Compound & Space group & Theory & Remark & Result \\
\hline
monoclinic Ti3Se4Te2 & C2/m, monoclinic & rev-vdW-DF2 & - & unit cell volume 418.6 Å³; number of atoms in the cell 18; volume per atom 23.25 Å³ \\
2H-WS2 & - & DFT-r2SCAN & - & cell volume 114.6 Å³; number of atoms in the cell 6 \\
Ni5PdC2 & C2 & PET-OMat-S (machine-learned potential) & - & unit cell volume (Z = 2) 167.1 Å³ \\
trigonal Hg3SeTe2 & P3m1, trigonal & PBEsol+D3 & - & unit cell volume 191.4 Å³; number of formula units Z 1 \\
MgPt2Ga & P4/mmm & DFT-r2SCAN & - & unit cell volume 59.71 Å³; number of atoms in the cell 4; volume per atom 14.93 Å³ \\
monoclinic Y4Si5Ge3 & C2, monoclinic & DFT-r2SCAN & - & unit cell volume 483.2 Å³; number of formula units Z 2 \\
tetragonal CO2 & I-42d, tetragonal & revPBE+D3(BJ) & - & cell volume (Z = 4) 93.25 Å³ \\
monoclinic La2Y2GePTe2 & P2/m, monoclinic & r²SCAN+D3(BJ)+SOC & - & unit cell volume (Z = 1) 232.0 Å³ \\
monoclinic Sr3PbCu2O6 & C2, monoclinic & DFT-r2SCAN & - & cell volume 350.7 Å³; number of formula units Z 2 \\
CdZnSeS & R3m & DFT-HSE06 & - & cell volume (hexagonal axes) 291.1 Å³; number of atoms in the cell 12 \\
rhombohedral Al5P3BiSb & R3m, rhombohedral & DFT-r2SCAN & - & conventional cell volume (hexagonal axes) 727.8 Å³; number of formula units Z 3 \\
hexagonal TiMnAs & P-62m, hexagonal & DFT-PBE & - & volume of the unit cell 126.2 Å³; number of formula units Z 3 \\
cubic ordered Si0.5Sn0.5 & Pm-3m, cubic & PET-OMat-S (machine-learned potential) & - & unit cell volume 43.05 Å³; number of atoms in the cell 2 \\
GaIn3As3Sb & Cm & DFT-HSE06 & - & conventional cell volume 456.8 Å³; number of formula units Z 2 \\
beta-Pb3(PO4)2 & R-3m & DFT-r2SCAN & - & volume of the unit cell (hexagonal axes) 530.4 Å³; number of formula units Z 3 \\
Bi24CrSb7Te48 & Cm & r²SCAN+rVV10 & - & unit cell volume 5680 Å³; number of atoms in the cell 160 \\
tetragonal Mg2Pd4HgBi & P4/mmm, tetragonal & DFT-r2SCAN & - & conventional cell volume 139.3 Å³; number of atoms in the cell 8; volume per atom 17.41 Å³ \\
Sr & P63/mmc & DFT-PBE & - & volume of the unit cell 228.3 Å³; number of atoms in the cell 4; volume per atom 57.06 Å³ \\
trigonal Ti6Ta2Mo & P-3, trigonal & PET-OMat-S (machine-learned potential) & - & cell volume (Z = 1) 154.5 Å³; volume per atom 17.17 Å³ \\
monoclinic NbV3O8 & Cm, monoclinic & DFT-HSE06 & - & unit cell volume (24 atoms) 290.2 Å³ \\
orthorhombic Mn3Co5 & Pmm2, orthorhombic & DFT-PBEsol & doubtful & conventional cell volume (8 atoms) 81.33 Å³ \\
PH2F3 & Cmcm & optPBE-vdW & - & unit cell volume 276.1 Å³; number of atoms in the cell 24 \\
rhombohedral InGa4AsP4 & R3m, rhombohedral & DFT-HSE06 & - & unit cell volume (hexagonal axes, 30 atoms) 657.9 Å³ \\
Mg2WTeO8 & P2 & DFT-PBEsol & - & volume of the conventional unit cell 132.3 Å³; number of atoms in the cell 12; volume per atom 11.02 Å³ \\
cubic Mn3Sn & Pm-3m, cubic & SevenNet-0 (machine-learned potential) & not the ground state & volume of the unit cell 58.80 Å³; number of atoms in the cell 4; volume per atom 14.70 Å³ \\
ScAlO3 & C2/m & MACE-MPA-0+D3(BJ) (machine-learned potential) & - & unit cell volume 226.7 Å³; number of atoms in the cell 20; volume per atom 11.34 Å³ \\
tetragonal Cu4ZrS4 & I-42m, tetragonal & PET-OMAD-S+D3(BJ) (machine-learned potential) & - & unit-cell volume (Z = 2) 308.2 Å³ \\
monoclinic Pb2CGe & Pm, monoclinic & DFT-PBEsol & - & unit cell volume (Z = 2) 173.4 Å³ \\
orthorhombic RaAg2GeSe4 & I222, orthorhombic & r²SCAN+rVV10 & - & volume of the unit cell (16 atoms) 437.4 Å³ \\
rhombohedral Hg3Cd2Se5 & R-3m, rhombohedral & DFT-PBEsol & - & cell volume V (hexagonal axes) 682.5 Å³; number of formula units Z 3 \\
U3B2N3 & Cmmm & DFT-r2SCAN & - & unit cell volume 204.5 Å³; number of formula units Z 2 \\
hexagonal SnGe2 & P6/mmm, hexagonal & DFT-PBEsol & - & unit-cell volume (Z = 1) 62.99 Å³ \\